Computed values

Cu5Co3O8 (R-3m)
functional: DFT-r2SCAN
volume of the conventional unit cell (hexagonal axes, 48 atoms): 479.0 Å³

InBiS (No. 12)
functional: r²SCAN+D3(BJ)+SOC
unit cell volume (Z = 4): 359.2 Å³

ScSb3Se4Te2 (No. 160)
functional: PET-OMAD-S+D3(BJ) (machine-learned potential)
volume of the unit cell (hexagonal axes, 30 atoms): 767.5 Å³

AcScSe2S (No. 63)
functional: DFT-r2SCAN
volume of the unit cell (Z = 4): 511.2 Å³

MgCdSTe (P3m1)
functional: r²SCAN+SOC
unit cell volume: 116.4 Å³
number of atoms in the cell: 4

LaSn2Pb (No. 123)
functional: DFT-PBE
unit cell volume (Z = 1): 115.7 Å³

CaMgPb (No. 62)
functional: DFT-PBE
conventional cell volume (12 atoms): 341.0 Å³

Ni2B (No. 140)
functional: BEEF-vdW
unit cell volume (12 atoms): 106.4 Å³
volume per atom: 8.870 Å³

WS2 (R-3m)
functional: optPBE-vdW
unit cell volume (hexagonal axes): 169.8 Å³
number of atoms in the cell: 9

In4Sn (P-3m1)
functional: r²SCAN+rVV10
volume of the conventional unit cell: 130.1 Å³
number of formula units Z: 1
volume per atom: 26.01 Å³

half-Heusler NbCoSn
functional: DFT-r2SCAN
cell volume V (Z = 4): 208.6 Å³

PdNi3Sn4 (No. 6)
functional: DFT-PBEsol
cell volume (Z = 1): 135.8 Å³
volume per atom: 16.98 Å³

Al3Pt (Pm-3m)
functional: rSCAN
cell volume V (4 atoms): 59.18 Å³

Y2ScS4 (No. 139)
functional: DFT-r2SCAN
conventional cell volume: 317.2 Å³
number of atoms in the cell: 14

Ba3Ga2Al3 (Cmcm)
functional: DFT-r2SCAN
unit cell volume: 959.4 Å³
number of formula units Z: 4
volume per atom: 29.98 Å³

Zr5Si2Sb2 (Cmce)
functional: DFT-r2SCAN
conventional cell volume (36 atoms): 753.1 Å³